DFT results

- Ba4In2AlGaO10 [Imm2]: AM05 (remark: doubtful) hole mass (harmonic mean over directions) 0.700 m_e
- Cs2RbKF4 [P2/m]: r²SCAN mean electron mass 0.46 m_e
- Au2HPS4 [P1]: GGA-PBEsol density 5.300 g/cm³, mean distance to the nearest neighbour 1.949 Å, lattice constant b 5.933 Å, lattice constant c 6.393 Å, mean distance from the Au site to its 4 nearest neighbours 2.700 Å
- Rb3AgMn2Br9 [P-3m1]: r²SCAN+U+rVV10 states at the Fermi level 0.13 per eV per atom